Crystal & Space group & Functional & Result \\
\hline
Sc3MnBC3 & Cm & SevenNet-0 (machine-learned potential) & conventional cell volume (16 atoms) 187.3 Å³ \\
KNaCa2Br6 & R3 & DFT-r2SCAN & conventional cell volume (hexagonal axes, 30 atoms) 997.3 Å³ \\
PbZn4Se5 & R3m & DFT-PBE & conventional cell volume (hexagonal axes, 30 atoms) 806.7 Å³ \\
Ru2NiAl & P4/mmm, tetragonal & DFT-r2SCAN & conventional cell volume (Z = 1) 50.61 Å³; volume per atom 12.65 Å³ \\
Cu2ZnF6 & Pnnm, orthorhombic & DFT-r2SCAN & conventional cell volume 215.5 Å³; number of formula units Z 2 \\
ZrAlC2 & P4/mmm & DFT-PBE & conventional cell volume 46.99 Å³; number of atoms in the cell 4 \\
AlInSi2O7 & C2, monoclinic & DFT (LDA) & conventional cell volume 231.2 Å³; number of formula units Z 2 \\
RuSiO6 & P-3 & r2SCAN+U+rVV10 & conventional cell volume 485.4 Å³; number of formula units Z 4 \\
Cd3(OH)2Cl4 & R-3m, rhombohedral & HSE06+D3 & conventional cell volume (hexagonal axes, Z = 3) 592.4 Å³ \\
GeSi7 & R3, rhombohedral & DFT-PBE & conventional cell volume (hexagonal axes) 451.1 Å³; number of formula units Z 3 \\
ScAu2 & I4/mmm & DFT-r2SCAN & conventional cell volume 109.9 Å³; number of formula units Z 2 \\
SrRu2SiBi2 & P1 & DFT-r2SCAN & conventional cell volume 1726 Å³; number of atoms in the cell 72; volume per atom 23.97 Å³ \\